According to HSE06+D3(BJ), NdOI (No. 129) (remark: other calculations of this phase find no net moment) has a magnetic moment per formula unit of 3.0 μB.
At the r2SCAN level, Lu2YZrN4 (No. 123) shows a total spin moment of 0.00 μB/formula unit.
At the HSE06 level, Gd7HfV7SiO32 (No. 8) (remark: the magnetic order is undecided) shows a total spin moment of 7.00 μB/formula unit.
At the r2SCAN level, ThCoNi4 (Amm2) shows a total spin moment per formula unit of 2.48 μB.
According to PBEsol+SOC, Ce2Ni2Sn (No. 71) has a magnetic moment of 0.62 μB/formula unit.
According to HSEsol, CrAl15Sb12As4 (No. 160) has a magnetic moment of 0.00 μB per formula unit.
According to PBE+U, SrMnPbO4 (No. 19) (remark: another spin order may be lower) has a total magnetic moment of 3.00 μB per formula unit.
At the r2SCAN level, Ba3Al4Ge4 (No. 187) shows a total magnetic moment of 0.00 μB per formula unit.
At the r2SCAN+rVV10 level, Ag2PbSe3 (Cmc21) shows a magnetic moment per formula unit of 0.00 μB.
According to r2SCAN+rVV10, PbCl2 (No. 189) has a magnetic moment per formula unit of 0.00 μB.
According to r2SCAN, Cr3MnAl2 (P4mm) has a total magnetic moment of 0.7 μB per formula unit.
At the PBE level, Li5Sn2 (No. 166) shows a magnetic moment of 0.00 μB/formula unit.
At the r2SCAN level, TlAg7(P2O7)4 (P1) (remark: the magnetic order is undecided) shows a net moment of 2.00 μB per formula unit.
According to r2SCAN+U+rVV10, RbVBr3 (No. 194) has a net moment per formula unit of 0.00 μB.
According to r2SCAN+rVV10, NiMnTe2 (P21/c) has a total spin moment of 3.11 μB per formula unit.
At the r2SCAN+rVV10 level, Cs2CeCl6 (Fm-3m) shows a net magnetic moment of 0.00 μB/formula unit.
According to r2SCAN, Ti2VPd (No. 225) has a total magnetic moment per formula unit of 1.22 μB.
At the r2SCAN level, ZnIr2Te4 (Fd-3m) shows a total spin moment of 0.00 μB/formula unit.
At the PBE level, Mn3Ge (No. 221) (remark: other calculations of this phase find no net moment) shows a net magnetic moment of 5.22 μB/formula unit.
At the r2SCAN level, ScTiNiSi2 (No. 12) shows a net magnetic moment of 0.00 μB per formula unit.
At the PBE level, NaB5C (No. 99) shows a net magnetic moment of 0.00 μB/formula unit.
At the PBEsol level, Y2MnCrO6 (P-6m2) (remark: another spin order may be lower) shows a total magnetic moment per formula unit of 7.0 μB.
According to r2SCAN, Bi16FeSn15O56 (No. 2) has a total magnetic moment of 2.00 μB/formula unit.
According to r2SCAN+rVV10, GaNbWS5 (No. 143) has a net moment per formula unit of 0.00 μB.